Crystal & Symmetry & Case & Functional & Remark & Result \\
\hline
Y2TeSe2 & Immm & Zr on Y's site, in the growth that favours it most & r2SCAN+rVV10 with HSE06 band edges & further charges may be stable & E_form at the VBM (q = +1) -0.90 eV; E_form at the VBM (q = 0) 0.80 eV; E_form at the VBM (q = -1) 3.04 eV; E_form at the VBM (q = -2) 5.54 eV \\
YPdAg2 & I4/mmm & - & r2SCAN & - & zz component of the Y electric-field-gradient tensor in its principal axis system 1.04 ×10²¹ V/m²; EFG asymmetry parameter η at the Y site 0.00; zz component of the Pd electric-field-gradient tensor in its principal axis system -14.5 ×10²¹ V/m²; EFG asymmetry parameter η at the Pd site 0.00; magnitude of the Pd quadrupole coupling constant 232 MHz; highest NQR transition frequency for Pd 69.6 MHz \\
Y₈CN₃ (0001) & R3̄m & - & r2SCAN & - & surface energy σ 0.95 J/m² \\
clinopyroxene NaInGe₂O₆ & - & - & r2SCAN & without LO-TO splitting & highest optical phonon frequency at Γ 888 cm⁻¹ \\
NiCu₂Sn₄ & R3̄m & (0001) biaxial strain, ε = -4.5% & MACE-MPA-0 (machine-learned potential) & - & E_strain 26.65 meV/atom; ⟨σ_∥⟩ (tension positive) -4.208 GPa \\
InHOSe & P2₁/m & - & MACE-MPA-0 (machine-learned potential) & - & formation enthalpy -1.03 eV/atom \\
K₂PaNpN₄ & P2/m & - & r2SCAN & - & electron effective mass m_n* (density of states) 3.9 m0; N_c at room temperature 1.9e+20 cm^-3; separation between the lowest conduction band and the next one of the same spin 0.03 eV; separation between E_c↑ and E_c↓ 0.36 eV; effective mass (holes) 9.3 m0; valence band DOS mass 7.3 m0 \\
BaLa₂VO₅ & Immm & - & r2SCAN+U & - & energy offset ΔE to the next same-spin valence band 0.17 eV \\
KCe₂S₆ & Immm & - & r2SCAN+rVV10 & - & saturation magnetisation μ_0M_s 0.052 T; spin polarization of the density of states at the Fermi level 100 % \\
CaAgBiF₆ & P4₂nm & positive charge carriers (holes) & r2SCAN + spin-orbit coupling & The holes are so heavy that they may hop rather than move in bands, which the calculation assumes & Seebeck coefficient at 900 K and a carrier concentration of 1e+18 cm⁻³ 823 uV/K; Seebeck coefficient at 900 K and a carrier concentration of 1e+19 cm⁻³ 624 uV/K; Seebeck coefficient at 900 K and a carrier concentration of 1e+20 cm⁻³ 426 uV/K; Seebeck coefficient at 900 K and a carrier concentration of 1e+21 cm⁻³ 222 uV/K \\
ordered Ba₀.₇₅Sr₀.₂₅Si₂O₂N₂ & P1 & - & r2SCAN shifted to the HSE06 gap & - & direct-transition absorption onset at α = 1 × 10⁴ cm⁻¹ 6.19 eV; theoretical absorption onset energy minus bandgap 0.86 eV; direct-transition absorption onset at α = 10 × 10⁴ cm⁻¹ 7.05 eV; α_direct at λ = 589 nm 0.00 per μm; ideal solar cell efficiency η (thickness L = 0.5 μm, direct absorption) 0.0 % \\
cubic ErSb(100)/cubic SrSe(100) interface & - & - & r2SCAN+rVV10 & this method failed a lab check: work of separation & work of separation 1.17 J/m² \\